Simulation summary

crystal & space group & system & theory & remark & result & measured \\
\hline
CdZn$_{3}$O$_{4}$ (cadmium zinc oxide) & P$\bar{4}$3m & - & DFT-PBEsol & - & volume per atom 13 Å³/atom & - \\
Tl$_{3}$VO$_{4}$ (thallium vanadium oxide) & Imm2 & - & DFT-HSE06 & - & calculated bandgap energy 3.1 eV & - \\
CaCdC$_{2}$O$_{6}$ & R$\bar{3}$ & - & GW (G0W0 from PBE) & - & calculated bandgap energy 6.0 eV & - \\
LaHg3 & P63/mmc & - & DFT-r2SCAN & - & volume per atom 26 Å³/atom & - \\
Be$_{3}$ZnSe$_{4}$ (beryllium zinc selenide) & P$\bar{4}$3m & - & DFT-PBE & - & hole effective mass (harmonic mean over directions) 0.368 m_e; arithmetic mean of the Voigt and Reuss shear moduli 43.90 GPa; VRH Young's modulus 109.0 GPa; stiffness matrix element C11 112.3 GPa; stiffness matrix element C12 49.51 GPa & - \\
RuMo & P-3m1 & on the lattice of RuIr & DFT-PBEsol & - & DOS near E$_{F}$ (about ±0.2 eV) 0.873 states/eV per atom; average v$_{F}$ 4.571 10⁵ m/s & - \\
BN (110) & F$\bar{4}$3m & 10.3 Å slab & DFT (LDA) & - & calculated bandgap energy 2.4 eV & bulk BN (cubic, F-43m): band gap 6.1 eV (single crystal, indirect, absorption onset, reflectance and transmittance) \\
CuBr (copper bromide) & P6$_{3}$/mmc & - & HSE06+D3 & - & calculated min. direct gap 2.28 eV; volumetric mass density 5.30 g/cc; energy relative to competing phases 67 meV/atom & CuBr (F-43m): band gap 3.08 eV; CuBr (zincblende, F-43m): density 5.17 g/cm³ \\
Ga2Al3Sb5 & Cm & neutral Al vacancy (site 2 of 3), 30-atom cell & DFT-PBE & doubtful: the moment doesn't fit the electron count, so bands are partly filled on this k-mesh & total spin moment m$_{s}$ of the cell 0.533 μ_B; maximum site-projected spin moment 0.045 μ_B & - \\
KPtAg intermetallic & P4/mmm & - & DFT-r2SCAN & - & volume per atom 34 Å³/atom & - \\
NiHg$_{2}$ intermetallic & P4/mmm & - & DFT-r2SCAN & - & volumetric mass density 13.13 g/cc; energy relative to competing phases 78 meV/atom; cohesive energy of the solid 1.79 eV atom⁻¹; D(E$_{F}$) 0.59 per eV per atom & - \\
LiAgGa$_{2}$S$_{4}$ (lithium silver gallium sulfide) & I$\bar{4}$ & - & HSEsol & - & volume per atom 20 Å³/atom & - \\